First-principles data

formula & space group & method & result \\
\hline
CrMn4V3 & P4/mmm, No. 123 & r²SCAN & on-site magnetic moment m_Cr -2.97 μB \\
EuO6ReSr2 & P21/c, No. 14 & r²SCAN & on-site magnetic moment m_Eu 6.30 μB; on-site magnetic moment m_Re 0.71 μB \\
Cs4Pu3S8Sc & R-3m, No. 166 & r²SCAN+rVV10 & on-site magnetic moment m_Sc 0.03 μB; on-site magnetic moment m_Pu 4.73 μB \\
KIn2NpI6 & R3 & r²SCAN+rVV10 & on-site magnetic moment m_Np 3.85 μB \\
BiTh & Pm-3m, No. 221 & r²SCAN+rVV10 & on-site magnetic moment m_Th 0.38 μB \\
ordered FeIr2Ga0.5Al0.5 & P4/mmm, No. 123 & r²SCAN & on-site magnetic moment m_Ir 0.57 μB \\
AlBaCaPd & R3m, No. 160 & r²SCAN+rVV10 & on-site magnetic moment m_Ba 0.11 μB; on-site magnetic moment m_Ca 0.03 μB; on-site magnetic moment m_Pd 0.06 μB; on-site magnetic moment m_Al 0.04 μB \\
AgCl5CsPu & C2/c, No. 15 & r²SCAN+U & on-site magnetic moment m_Pu 4.72 μB \\
Ca2LaO6U & Pc, No. 7 & r²SCAN+U & on-site magnetic moment m_U 0.88 μB \\
Sr2FeMoO6 & I4/m & r²SCAN & on-site magnetic moment m_Fe 3.73 μB; on-site magnetic moment m_Mo -0.29 μB \\
Eu2CuGe4O12 & P-1 & r²SCAN & on-site magnetic moment m_Eu 5.95 μB; on-site magnetic moment m_Cu 0.67 μB \\
Fe6IrNi & Cmmm, No. 65 & r²SCAN & on-site magnetic moment m_Ni 1.10 μB; on-site magnetic moment m_Ir 0.83 μB \\
Rh2Pd5Pt5 & C2/m & r²SCAN & on-site magnetic moment m_Rh 1.25 μB \\
K4UNp3S8 & R-3m & r²SCAN+rVV10 & on-site magnetic moment m_U 2.55 μB; on-site magnetic moment m_Np 3.68 μB \\
LiMnO6Pu & P-31c, No. 163 & r²SCAN & on-site magnetic moment m_Mn 2.39 μB; on-site magnetic moment m_Pu 1.30 μB; on-site magnetic moment m_O -0.05 μB \\
C8H16Au2N8Ni & C2/m, No. 12 & r²SCAN+rVV10 & on-site magnetic moment m_Ni 1.61 μB \\
C22H24Eu2O16 & P-1 & r²SCAN+rVV10 & on-site magnetic moment m_Eu 5.95 μB \\
K3S6UY2 & C2/m, No. 12 & r²SCAN+rVV10 & on-site magnetic moment m_U 2.60 μB \\
InRhTiV & F-43m, No. 216 & r²SCAN & on-site magnetic moment m_Ti 0.23 μB; on-site magnetic moment m_V 2.36 μB; on-site magnetic moment m_Rh 0.04 μB \\
umangite (Cu3Se2) & - & r²SCAN & on-site magnetic moment m_Se 0.08 μB \\
HfNbNi2Si4 & P4mm, No. 99 & r²SCAN & on-site magnetic moment m_Hf 0.10 μB; on-site magnetic moment m_Nb 0.08 μB; on-site magnetic moment m_Ni 0.47 μB \\
CaCl6NaPu & P-31c, No. 163 & r²SCAN+U & on-site magnetic moment m_Pu 4.72 μB \\
Pd2US4 & I41/a & r²SCAN & on-site magnetic moment m_U 1.96 μB; on-site magnetic moment m_S -0.03 μB \\
Fe2MnRh3 & P4/mmm, No. 123 & r²SCAN & on-site magnetic moment m_Mn 3.99 μB; on-site magnetic moment m_Fe 3.49 μB \\